First-principles data

Formula	Symmetry	Method	Result
SrV(BO3)2	#2	HSE06	largest magnitude of the magnetisation integrated over one V-centred atomic sphere 0.80 Bohr magnetons
Fr2KPdF6	#139	HSE06	largest magnitude of the magnetisation integrated over one Pd-centred atomic sphere 0.62 Bohr magnetons; largest magnitude of the magnetisation integrated over one F-centred atomic sphere 0.12 Bohr magnetons
Ba4LaPd3O12	#12	HSE06	largest magnitude of the magnetisation integrated over one O-centred atomic sphere 0.15 Bohr magnetons; largest magnitude of the magnetisation integrated over one Pd-centred atomic sphere 0.12 Bohr magnetons
CrV2O5	Cc	HSE06	largest magnitude of the magnetisation integrated over one Cr-centred atomic sphere 2.45 Bohr magnetons; largest magnitude of the magnetisation integrated over one V-centred atomic sphere 1.45 Bohr magnetons
Sr4ScTi3O12	#229	HSE06	largest magnitude of the magnetisation integrated over one O-centred atomic sphere 0.11 Bohr magnetons
C8H24Cl2CuN4O8	#2	HSE06	largest magnitude of the magnetisation integrated over one Cu-centred atomic sphere 0.67 Bohr magnetons
CsYFeCl6	#5	HSE06	largest magnitude of the magnetisation integrated over one Fe-centred atomic sphere 3.63 Bohr magnetons
Ni3OF5	Amm2	HSE06	largest magnitude of the magnetisation integrated over one Ni-centred atomic sphere 1.82 Bohr magnetons; largest magnitude of the magnetisation integrated over one O-centred atomic sphere 0.81 Bohr magnetons